formula & symmetry & theory & result \\
\hline
InZnSiN3 & Cc & PET-OMat-S (machine-learned potential) & volume of the conventional unit cell (24 atoms) 292.5 Å³ \\
HfTiSi4 & Amm2 & PET-OMAD-S (machine-learned potential) & volume of the conventional unit cell 178.9 Å³; number of atoms in the cell 12 \\
HfCu$_2$Ba$_2$Se$_3$S$_2$ & C2/m, #12 & r2SCAN & volume of the conventional unit cell (Z = 2) 479.6 Å³; volume per atom 23.98 Å³ \\
Y$_4$N$_3$ & Pm$\bar{3}$m, #221 & r2SCAN & volume of the conventional unit cell 117.5 Å³; number of formula units Z 1 \\
In$_3$AlScYTe$_6$ & C2, #5 & LDA & volume of the conventional unit cell (Z = 2) 698.4 Å³ \\
ZnCdO2 & P4/mmm & PBE & volume of the conventional unit cell 48.17 Å³; number of formula units Z 1; volume per atom 12.04 Å³ \\
In$_3$MgLiAs$_4$ & P$\bar{4}$m2, #115 & r2SCAN+rVV10 & volume of the conventional unit cell 227.3 Å³; number of formula units Z 1 \\
HgAuHf$_4$C$_2$ & P$\bar{6}$m2, #187 & PBEsol & volume of the conventional unit cell 130.9 Å³; number of atoms in the cell 8 \\
KGaP2O7 & P21/c & r2SCAN & volume of the conventional unit cell (44 atoms) 565.8 Å³ \\
V$_3$B$_4$ & Immm, #71 & PBEsol & volume of the conventional unit cell (14 atoms) 116.7 Å³; volume per atom 8.335 Å³ \\
Pt$_9$FeCr$_2$ & P4/mmm, #123 & BEEF-vdW & volume of the conventional unit cell 183.1 Å³; number of formula units Z 1; volume per atom 15.26 Å³ \\
Zn$_2$ZrNb & Cmm2, #35 & PBE & volume of the conventional unit cell (8 atoms) 139.8 Å³ \\